Simulation summary

According to DFT-r2SCAN, Sn2Sr8Si (space group No. 12) has a magnetization of 0.10 T and a spin polarization at the Fermi level of 71 %.
According to DFT-r2SCAN, a dilute Si solute in ZrCu2Zn (space group Fm-3m) (remark: it replaces Zn; with a chemical potential of -0.35 eV for the replaced atom) has a heat of solution with respect to the pure elemental solute of -0.79 eV.